First-principles data

According to r2SCAN meta-GGA, Ra2InO3Br in P4/nmm has an average Bader volume of Ra of 27.6 Å^3, an average Bader volume of In of 12.9 Å^3, an average Bader volume of O of 15.4 Å^3 and an average Bader volume of Br of 35.7 Å^3. According to r2SCAN meta-GGA, Mg14SnBi in Amm2 has an average Bader volume of Mg of 19.9 Å^3, an average Bader volume of Sn of 46.0 Å^3 and an average Bader volume of Bi of 46.6 Å^3. According to r2SCAN meta-GGA, Pt4Au5 in I4/mmm has an average Bader volume of Pt of 16.4 Å^3 and an average Bader volume of Au of 16.5 Å^3. At the r2SCAN meta-GGA level, CsBaCuF6 in C2/m shows an average Bader volume of Cs of 36.4 Å^3, an average Bader volume of Ba of 24.9 Å^3, an average Bader volume of Cu of 7.6 Å^3 and an average Bader volume of F of 16.0 Å^3. At the r2SCAN+rVV10 level, C10H7O5W in P-1 shows an average Bader volume of W of 14.0 Å^3, an average Bader volume of H of 6.1 Å^3, an average Bader volume of C of 9.2 Å^3 and an average Bader volume of O of 17.4 Å^3. At the r2SCAN+rVV10 level, C18H18N6O12 in P-1 shows an average Bader volume of C of 9.0 Å^3, an average Bader volume of H of 5.1 Å^3, an average Bader volume of O of 16.4 Å^3 and an average Bader volume of N of 8.0 Å^3. At the r2SCAN meta-GGA level, Hf2ZrGa in P4/mmm shows an average Bader volume of Hf of 19.4 Å^3, an average Bader volume of Zr of 18.0 Å^3 and an average Bader volume of Ga of 23.4 Å^3. At the r2SCAN meta-GGA level, La2CoGe3 in Fmmm shows an average Bader volume of La of 22.9 Å^3, an average Bader volume of Co of 18.2 Å^3 and an average Bader volume of Ge of 23.8 Å^3. According to r2SCAN meta-GGA, Zr3Ir2 in P-3m1 has an average Bader volume of Zr of 14.8 Å^3 and an average Bader volume of Ir of 29.0 Å^3. According to r2SCAN+rVV10, C15H14BrN3O4 in P2_1 has an average Bader volume of C of 9.5 Å^3, an average Bader volume of H of 5.6 Å^3, an average Bader volume of O of 15.9 Å^3, an average Bader volume of N of 10.8 Å^3 and an average Bader volume of Br of 41.2 Å^3. According to r2SCAN meta-GGA, AgZn2F5 in Cmcm has an average Bader volume of Ag of 19.7 Å^3, an average Bader volume of Zn of 8.7 Å^3 and an average Bader volume of F of 13.2 Å^3. At the r2SCAN meta-GGA level, Ba2In2O5 (barium indate) in Pmm2 shows an average Bader volume of Ba of 23.8 Å^3, an average Bader volume of In of 13.9 Å^3 and an average Bader volume of O of 14.8 Å^3. At the r2SCAN+rVV10 level, CuCrTe4 in C2/m shows an average Bader volume of Cu of 14.6 Å^3, an average Bader volume of Cr of 12.3 Å^3 and an average Bader volume of Te of 31.5 Å^3. According to r2SCAN meta-GGA, Sr4AlRuO8 in Cmmm has an average Bader volume of Sr of 16.1 Å^3, an average Bader volume of Al of 3.2 Å^3, an average Bader volume of Ru of 9.4 Å^3 and an average Bader volume of O of 13.5 Å^3. According to r2SCAN+rVV10, SrAuSb in P6_3/mmc has an average Bader volume of Sr of 19.6 Å^3, an average Bader volume of Au of 29.9 Å^3 and an average Bader volume of Sb of 33.6 Å^3. At the r2SCAN meta-GGA level, V5Fe in Cmmm shows an average Bader volume of V of 12.0 Å^3 and an average Bader volume of Fe of 15.7 Å^3. At the r2SCAN meta-GGA level, FrLa(SeO4)2 in P-3 shows an average Bader volume of Fr of 42.7 Å^3, an average Bader volume of La of 19.6 Å^3, an average Bader volume of Se of 8.6 Å^3 and an average Bader volume of O of 19.4 Å^3. According to r2SCAN meta-GGA, Sc3Mg7 in C2/m has an average Bader volume of Sc of 19.0 Å^3 and an average Bader volume of Mg of 24.5 Å^3. At the r2SCAN meta-GGA level, TiPd5Cu2 in I4/mmm shows an average Bader volume of Ti of 9.5 Å^3, an average Bader volume of Pd of 16.1 Å^3 and an average Bader volume of Cu of 11.2 Å^3. At the r2SCAN meta-GGA level, LaSiP3 in Pna21 shows an average Bader volume of La of 21.6 Å^3, an average Bader volume of Si of 8.4 Å^3 and an average Bader volume of P of 26.9 Å^3. At the r2SCAN meta-GGA level, ordered SrMg0.5Zn0.5Pd in Ibam shows an average Bader volume of Sr of 22.2 Å^3, an average Bader volume of Mg of 7.5 Å^3, an average Bader volume of Pd of 38.6 Å^3 and an average Bader volume of Zn of 17.8 Å^3. At the r2SCAN meta-GGA level, CaCo2PtSi2 in Imma shows an average Bader volume of Ca of 12.5 Å^3, an average Bader volume of Co of 13.8 Å^3, an average Bader volume of Pt of 22.5 Å^3 and an average Bader volume of Si of 11.9 Å^3. At the r2SCAN meta-GGA level, Pt5Sn in C2/m shows an average Bader volume of Pt of 16.5 Å^3 and an average Bader volume of Sn of 13.3 Å^3. At the r2SCAN+rVV10 level, La4GeAs2 in I-42d shows an average Bader volume of La of 24.3 Å^3, an average Bader volume of Ge of 33.7 Å^3 and an average Bader volume of As of 32.9 Å^3.